First-principles data

PET-MAD-S 1.6 (machine-learned potential) gives Sb$_2$B$_2$P$_3$As (P3m1) a cell volume V of 149.9 Å³, a number of formula units Z of 1 and a volume per atom of 18.74 Å³.
r2SCAN predicts that MnFe3Co2Pd4 (Pmm2) has a cell volume V (Z = 1) of 134.6 Å³.
PET-OMat-S (machine-learned potential) gives RhPd$_3$ (C2/m) a cell volume V of 119.7 Å³ and a number of atoms in the cell of 8.
PBE+D3(BJ) predicts that NaAg3Cl4 (Pm-3m) has a cell volume V (Z = 1) of 170.5 Å³.
r2SCAN+D3(BJ) gives barium fluorozirconate (Cmme) a cell volume V of 474.0 Å³, a number of atoms in the cell of 32 and a volume per atom of 14.81 Å³.
r2SCAN+rVV10 predicts that PbGa$_7$O$_9$F$_7$ (P2) has a cell volume V of 264.2 Å³, a number of formula units Z of 1 and a volume per atom of 11.01 Å³.
Stillinger-Weber (force field) gives HgZnSeTe (P3m1) a cell volume V (4 atoms) of 112.9 Å³.
PBEsol predicts that Ga5Sn (Cmmm) has a cell volume V (12 atoms) of 232.3 Å³.
MACE-MPA-0 (machine-learned potential) gives GaAlAs$_2$ (Cm) a cell volume V of 378.2 Å³ and a number of formula units Z of 4.
r2SCAN gives VAgGa (P21/m) a cell volume V of 92.82 Å³ and a number of formula units Z of 2.
SevenNet-0 (machine-learned potential) predicts that SrLaBi (Imm2) has a cell volume V (12 atoms) of 445.4 Å³.
PBEsol predicts that Ge$_5$S$_2$Se$_2$Te (R$\bar{3}$m) has a cell volume V (hexagonal axes) of 638.2 Å³ and a number of formula units Z of 3.
HSE06 gives MgZn3S4 (Cm) a cell volume V of 330.4 Å³, a number of formula units Z of 2 and a volume per atom of 20.65 Å³.
r2SCAN gives Cu$_5$MoO$_4$ (P$\bar{1}$) a cell volume V (Z = 2) of 268.0 Å³.
PET-MAD-S 1.6 (machine-learned potential) gives MgPt$_5$Ag$_2$ (I4/mmm) a cell volume V (16 atoms) of 252.2 Å³.
r2SCAN predicts that LiIn3Sb2Te2 (P-4m2) has a cell volume V of 274.1 Å³, a number of formula units Z of 1 and a volume per atom of 34.26 Å³.
PBEsol gives LuFeNSe (P4/mmm) (remark: not the ground state) a cell volume V of 61.19 Å³, a number of atoms in the cell of 4 and a volume per atom of 15.30 Å³.
MACE-MPA-0 (machine-learned potential) predicts that CuGaAl (I4mm) has a cell volume V (Z = 2) of 90.01 Å³.
rVV10 gives W3MoSe8 (P-6m2) a cell volume V of 256.4 Å³ and a number of atoms in the cell of 12.
PBEsol gives La$_2$AlGe$_2$ (Immm) a cell volume V (Z = 2) of 237.1 Å³ and a volume per atom of 23.71 Å³.
PBEsol gives GaAl$_3$P$_3$As (Pm) a cell volume V of 167.8 Å³ and a number of formula units Z of 1.
r2SCAN predicts that Tb$_2$MgS$_4$ (Fd$\bar{3}$m) has a cell volume V (Z = 8) of 1395 Å³ and a volume per atom of 24.91 Å³.
r2SCAN gives BaIn (Pm$\bar{3}$m) a cell volume V (Z = 1) of 78.82 Å³.
HSE06+D3 gives C$_8$H$_8$O$_2$Se$_2$ (P$\bar{1}$) a cell volume V of 227.1 Å³ and a number of formula units Z of 1.